HSE06 + SOC run on Ba(SCN)Cl (space group #11), p-type conduction finished: Seebeck coefficient at 300 K and a carrier concentration of 1e+18 cm⁻³ = 660 μV K⁻¹, Seebeck coefficient at 300 K and a carrier concentration of 1e+19 cm⁻³ = 462 μV K⁻¹, Seebeck coefficient at 300 K and a carrier concentration of 1e+20 cm⁻³ = 269 μV K⁻¹, Seebeck coefficient at 300 K and a carrier concentration of 1e+21 cm⁻³ = 120 μV K⁻¹
DFT-r2SCAN run on V12Rh3Pt (space group #47) finished: n(V 3d) per atom summed over filled states = 3.9, centre of gravity of the occupied V 3d states with respect to the Fermi energy = -1.91 eV, n(Rh 4d) per atom summed over filled states = 8.2, centre of gravity of the occupied Rh 4d states with respect to the Fermi energy = -3.84 eV, n(Pt 5d) per atom summed over filled states = 8.7, centre of gravity of the occupied Pt 5d states with respect to the Fermi energy = -5.08 eV
DFT-r2SCAN run on BaInGe (space group P3m1) finished: Re(ε) at 633 nm = 6.0, imaginary dielectric function ε2(633 nm) = 17
DFT-r2SCAN run on NiPtZn (space group #38) finished: density of states at the Fermi level = 0.50 per eV per atom
DFT-r2SCAN run on Ti6NO (space group P-31c), (10-10) surface, 8.9 Å film finished: mean NN distance = 2.041 angstrom, film thickness (nucleus to nucleus) = 7.268 angstrom, shortest interatomic contact = 1.953 angstrom
r2SCAN+rVV10 run on Cs5SbS4F2 (space group #38) finished: electric field gradient Vzz at Sb = -1.26 ×10²¹ V/m², asymmetry parameter η of the Sb EFG tensor = 0.98, magnitude of e²qQ/h at the Sb site = 16.5 MHz, highest pure quadrupole resonance frequency of antimony = 4.39 MHz, electric field gradient Vzz at F = 0.32 ×10²¹ V/m², asymmetry parameter η of the F EFG tensor = 0.70
r2SCAN+rVV10 shifted to the HSE06 gap run on Cs3CaMg2Cl9 (space group #164) finished: n∞ = 1.71, electronic dielectric constant = 2.93, real part of the complex refractive index at 589 nm = 1.73, long-wavelength Δn = 0.000, birefringence at a wavelength of 589 nm = 0.000, constringence = 49
DFT-r2SCAN run on Sr2RhAu (space group #38) finished: n(Rh 4d) per atom summed over filled states = 9.0, centre of gravity of the occupied Rh 4d states with respect to the Fermi energy = -1.07 eV, n(Au 5d) per atom summed over filled states = 9.8, centre of gravity of the occupied Au 5d states with respect to the Fermi energy = -4.57 eV
DFT-r2SCAN run on Tm6Zn23 (space group #225) finished: number of interstitial electrons per formula unit = 0.17
DFT (LDA) run on Cu8Al, (100)-oriented slab, slab thickness ca. 8 Å, Miller indices {110} referred to the underlying cubic lattice (remark: doubtful) finished: DOS within ~0.2 eV of EF = 0.282 states/eV per atom
PBEsol+DMFT at 600 K with a fixed double counting run on Ba3Fe2B4C4AsP (space group #41), double counting: fixed, bands: pbesol, kelvin: 600 finished: DMFT magnetic-ion character of the band-edge states (lesser of the two edge values, 0 if there is no gap or a broad band defines it) = 0.00 %
HSEsol+SOC run on LaYRuCu (110) surface (space group #216), 7.3 Å thin film (remark: doubtful: it includes the strain energy of another functional's geometry) finished: γ_surf = 1.19 J m-2
DFT-r2SCAN run on NiSe (space group F-43m) finished: formation enthalpy = -0.23 eV atom⁻¹ [observed: NiSe (phase not stated): formation enthalpy -14.1 kcal/mol (298 K)]
DFT-r2SCAN run on NiTeS2 (space group #166) finished: bare plasma frequency ωpl = 3.63 eV, rms electron group velocity at EF = 4.66 ×10⁵ m/s, figure of merit ρ0λ = 18.9 ×10⁻¹⁶ Ω m², lowest Drude plasma frequency = 3.17 eV, maximum plasma frequency = 3.85 eV, electrical resistivity times electron mean free path (ρ·λ) for transport along the best axis = 17.7 ×10⁻¹⁶ Ω m²
GAM run on Ca8Co (space group #225), +0.75% uniaxial strain parallel to [110] finished: volume per atom = 37.8 Å³/atom
r2SCAN+rVV10 run on Eu2SBr2 (space group #166) finished: μ_0M_s = 1.07 T
AM05 run on ordered Sn0.5Ge0.1Si0.4 (space group #44) finished: volume per atom = 27.5 Å³/atom
DFT-r2SCAN run on BaSr6Au3 (space group #11) finished: atomisation energy per atom = 2.78 eV atom⁻¹, density ρ = 4.92 g/cm³, E_form (SOC) = -0.478 eV atom⁻¹
DFT-r2SCAN run on Sc5Pt2Ga5 (space group #12) finished: calculated band gap Eg = 0.00 eV
DFT-HSE06 run on corundum (Al2O3), Ga-for-Al substitution next to a Si-for-Al substitution finished: E(+/-) - E_VBM = 6.97 eV, E_CBM - E(+/-) = 1.14 eV
r2SCAN+rVV10 with HSE06 band edges run on alpha-V2O5 (space group #59), Cl-for-O substitution, on the 4e position, fractional coordinates 0.25, 0.1, 0.49 (remark: further charges may be stable) finished: E_ZPL (hole capture, initial charge 0) = 2.76 eV, lattice relaxation energy for hole capture by the 0 charge state = 0.50 eV, mean phonon energy Eph for capture of a hole by the 0 charge state = 90 meV, S (Huang–Rhys, lower bound) for h⁺ capture at q = 0 = 5.5, crossing-point barrier for nonradiative multiphonon hole capture by the center in charge state 0 = 2.58 eV, PL band maximum ħω_max for radiative capture of a VBM hole in charge state 0 = 2.26 eV
r2SCAN+rVV10 run on Zr3GeTe3 (space group #214) finished: formation enthalpy = -1.05 eV atom⁻¹
DFT-r2SCAN run on KVO2(IO3)2·H2O (space group #19) finished: elastic stiffness C11 = 31.0 GPa, elastic stiffness C12 = 22.8 GPa, elastic stiffness C13 = 16.4 GPa, elastic stiffness C22 = 48.4 GPa, elastic stiffness C23 = 14.2 GPa, elastic stiffness C33 = 48.7 GPa
PBEsol, with the gap widened to HSE06's run on Mg2CdTe3 (space group Cc) finished: ε∞ (scissor-corrected to the HSE06 gap) = 5.5, static dielectric constant with the band gap corrected to the HSE06 value = 8.2
r2SCAN with HSE06 band edges run on CaMg2N2 (space group P-3m1), Al on Mg's site finished: E(+/0) - E_VBM = 3.24 eV, E_CBM - E(+/0) = 0.02 eV
DFT-HSE06 run on WAl5 (space group #155), (10-10) biaxial strain, ε = -2% finished: DOS within ~0.2 eV of EF = 0.226 states/eV per atom, strain energy per atom = 11.00 meV/atom, average in-plane stress (tensile positive) = -5.717 GPa
r2SCAN+U run on NaPb2PuBr8 (space group #2) finished: magnitude of the Pu spin magnetic moment with spin-orbit coupling = 4.65 μ_B, net μ_spin (SOC) = 4.85 μB per formula unit
DFT-r2SCAN run on TiP-type ZrP, dilute-limit Si incorporation (remark: it replaces P) finished: ΔH_soln (at solute saturation) = 0.53 eV, solute relaxation volume = 2.9 Å³ per solute atom
DFT-r2SCAN run on SrSn3 (space group #166) finished: Im ε_inter at ħω = 3 eV = 11, Im ε_inter at ħω = 5 eV = 5.4
DFT-r2SCAN run on Y2Ag2Au (space group I4/mmm) finished: unscreened plasma energy of the conduction electrons = 4.61 eV, lowest principal unscreened plasma frequency = 4.27 eV, lowest plasmon energy = 10.54 eV, plasmonic quality factor −ε1/ε2 at 633 nm = 0.17, αs (opaque sample) = 45 %, daylight transmittance of a 10 nm film = 36 %
r2SCAN+U run on weberite Na2NiFeF7 finished: ⟨V_Bader⟩(Na) = 9.0 Å3, ⟨V_Bader⟩(Ni) = 8.5 Å3, ⟨V_Bader⟩(Fe) = 7.3 Å3, ⟨V_Bader⟩(F) = 14.9 Å3
DFT-HSE06 run on Ca0.25Sr1.75SiO4 (space group #14), random substitutional alloy finished: calculated band-gap energy (incl. SOC) = 6.33 eV, calculated bowing constant of the band gap = 0.68 eV